Calculated properties

With r2SCAN+rVV10, we obtain for monoclinic NiAsSe3 (space group C2/m) a cell volume of 446.8 Å³, a number of formula units Z of 4 and a volume per atom of 22.34 Å³.
With PBEsol, we obtain for Mn2FeSi (space group F-43m) (remark: not the ground state; doubtful) a cell volume of 169.3 Å³, a number of formula units Z of 4 and a volume per atom of 10.58 Å³.
Calculations on monoclinic Na2TiO2F (space group C2/m) with r2SCAN+U yield a cell volume (Z = 4) of 271.0 Å³.
With r²SCAN, we obtain for orthorhombic Hf3Ni4Ge2Si2 (space group Immm) a cell volume (Z = 2) of 313.0 Å³.
With r²SCAN, we obtain for trigonal Zr2TiC3 (zirconium titanium carbide) (space group P-3m1) a cell volume of 72.66 Å³ and a number of atoms in the cell of 6.
Calculations on Sc3GaO (space group Pm-3m) with AM05 yield a cell volume (5 atoms) of 80.07 Å³ and a volume per atom of 16.01 Å³.
Calculations on cubic Tl3VSe4 (thallium vanadium selenide) (space group I-43m) with PBEsol yield a cell volume (Z = 2) of 449.2 Å³ and a volume per atom of 28.08 Å³.
With MACE-MPA-0 (machine-learned potential), we obtain for orthorhombic Fe3NiB2 (iron nickel boride) (space group Fmm2) a cell volume (24 atoms) of 215.2 Å³ and a volume per atom of 8.965 Å³.
With r²SCAN, we obtain for GaSiTe (space group R-3m) a cell volume (hexagonal axes, Z = 6) of 496.1 Å³ and a volume per atom of 27.56 Å³.
Calculations on cubic Mn3Ni24Si5 (manganese nickel silicide) (space group Pm-3m) with r²SCAN yield a cell volume (Z = 1) of 342.1 Å³.
Calculations on hexagonal NaW2N3 (sodium tungsten nitride) (space group P63/mmc) with r²SCAN yield a cell volume of 126.5 Å³ and a number of atoms in the cell of 12.
Calculations on CrFe2BAs (space group Cmcm) with PBE yield a cell volume of 230.6 Å³ and a number of formula units Z of 4.
With PBE, we obtain for tetragonal ZrSi4Ge5 (space group I-4m2) a cell volume of 467.1 Å³ and a number of formula units Z of 2.
Calculations on hexagonal zirconium dialuminide (space group P6/mmm) with HSE06 yield a cell volume of 53.61 Å³ and a number of atoms in the cell of 3.
Calculations on tetragonal Mn2CrGeN (space group I4/mcm) with MACE-MPA-0 (machine-learned potential) (remark: doubtful) yield a cell volume of 220.9 Å³ and a number of formula units Z of 4.
Calculations on orthorhombic intermetallic Hf4W3 (space group Imm2) with PET-OMat-S (machine-learned potential) yield a cell volume (14 atoms) of 270.2 Å³.
Calculations on SrMn2As2 (space group P-3m1) with r²SCAN yield a cell volume of 116.1 Å³ and a number of formula units Z of 1.
Calculations on C10H10AgN2S8 (space group P-1) with r2SCAN+D3(BJ) yield a cell volume (62 atoms) of 807.4 Å³.
Calculations on CsNaCdO2 (space group C2/m) with r2SCAN+D3(BJ) yield a cell volume (20 atoms) of 382.8 Å³.
With PBEsol, we obtain for gamma-Ge3N4 (space group Fd-3m) a cell volume (56 atoms) of 557.4 Å³.
With r²SCAN, we obtain for tetragonal intermetallic VRu2Be (space group P4/mmm) a cell volume (4 atoms) of 48.16 Å³.
With PBEsol, we obtain for orthorhombic AlB3P2Sb2 (space group Cmm2) a cell volume (Z = 2) of 267.9 Å³.
Calculations on monoclinic K2CdBrCl3 (space group Cm) with HSE06 yield a cell volume of 420.1 Å³ and a number of formula units Z of 2.
Calculations on orthorhombic Sr3CaCo4N4 (strontium calcium cobalt nitride) (space group Pmmm) with r²SCAN yield a cell volume of 201.6 Å³ and a number of formula units Z of 1.
Calculations on tetragonal Sr-122 (space group I4/mmm) with PBE (remark: doubtful) yield a cell volume of 184.0 Å³ and a number of atoms in the cell of 10.
Calculations on trigonal Ge2MgS2Te (space group P-3m1) with PBEsol yield a cell volume (6 atoms) of 125.5 Å³.
With PBE, we obtain for NaTl-type LiZn (space group Fd-3m) a cell volume (16 atoms) of 235.2 Å³.
With HSE06, we obtain for orthorhombic Ti5Si2N3 (space group Immm) a cell volume of 240.4 Å³ and a number of formula units Z of 2.
Calculations on monoclinic ScNb11N20 (scandium niobium nitride) (space group Pm) with r²SCAN yield a cell volume of 415.0 Å³ and a number of formula units Z of 1.
With PW91, we obtain for SnPb2S3 (space group Immm) a cell volume (12 atoms) of 315.6 Å³ and a volume per atom of 26.30 Å³.
With PBE, we obtain for tetragonal intermetallic Ti2Os (space group I4/mmm) a cell volume of 92.94 Å³, a number of atoms in the cell of 6 and a volume per atom of 15.49 Å³.
Calculations on Na2Si(BO3)2 (space group R-3m) with r2SCAN+rVV10 yield a cell volume (hexagonal axes) of 304.3 Å³ and a number of atoms in the cell of 33.